Formula, Space group, Method, Volume of the conventional unit cell [Å³], Number of atoms in the cell, Volume per atom [Å³]
SrLa2Se3, "P-3m1, trigonal", DFT-HSE06, 173.7, 6, 28.95